First-principles data

1. indium(II) telluride (R-3m), freestanding sheet, 1 monolayer: r2SCAN+D3(BJ) conduction band minimum below the vacuum level 3.77 eV
2. magnesium metastannate(11-20) (R3c), outermost layer O, subsurface 2 O, from the bulk band edges: r2SCAN conduction band minimum below the vacuum level 5.11 eV
3. Ba3O2S(10-12) (P-3m1), outermost layer Ba, subsurface O, from the bulk band edges: r2SCAN conduction band minimum below the vacuum level 1.55 eV
4. La2TiO5 (Pnma), (210) surface, ending in O over 2 O, from the bulk band edges: HSE06 conduction band minimum below the vacuum level 1.56 eV
5. Ge2Bi2S5, sheet, on the lattice of Ge2Bi2Se5: LDA conduction band minimum below the vacuum level 5.80 eV
6. B2AsP(101) (I-42d), outermost layer half a plane of B, subsurface As, from the bulk band edges: HSE06 conduction band minimum below the vacuum level 3.56 eV
7. ordered ZnTe0.2Se0.8(100) (I-4m2), outermost layer Zn5TeSe4, subsurface Zn5TeSe4, from the bulk band edges: r2SCAN conduction band minimum below the vacuum level 4.01 eV
8. Sr3LaRhO6(11-20) (R-3c), outermost layer 2 Sr, subsurface 2 O, from the bulk band edges: r2SCAN conduction band minimum below the vacuum level 0.50 eV
9. SrYAgTe3 (Cmcm), (001) surface, ending in half a plane of SrAgTe over Te, from the bulk band edges: r2SCAN+rVV10 conduction band minimum below the vacuum level 3.78 eV
10. Y3SbO7(011) (Cmcm), outermost layer O, subsurface 2 O, from the bulk band edges: r2SCAN conduction band minimum below the vacuum level 2.58 eV
11. scandium sesquitelluride(10-1) (P2_1/m), outermost layer Te, subsurface Te and Sc, from the bulk band edges: r2SCAN+rVV10 conduction band minimum below the vacuum level 4.67 eV
12. Ba2InGaO5(011) (Imma), outermost layer half a plane of In, subsurface O, from the bulk band edges: r2SCAN conduction band minimum below the vacuum level 1.80 eV
13. AgAlTeS (I212121), (101) surface, ending in Ag over S, from the bulk band edges: HSE06 conduction band minimum below the vacuum level 3.97 eV
14. Sc2GeTe4(100) (C2/m), outermost layer half a plane of Ge, subsurface Te, from the bulk band edges: HSE06 conduction band minimum below the vacuum level 4.14 eV
15. Y2MnCrO6(010) (P2_1/c), outermost layer 2 O, subsurface Y, pattern: 1 of 2 that end so, from the bulk band edges: HSE06 conduction band minimum below the vacuum level 3.41 eV
16. zavaritskite (BiOF) (P4/nmm), (101) surface, ending in Bi over O, from the bulk band edges: HSE06 conduction band minimum below the vacuum level 1.51 eV